Calculated properties

Q: What does PBE give for rhombohedral ZnSiN2 in R3m?
A: The formation energy per atom is -0.49 eV per atom.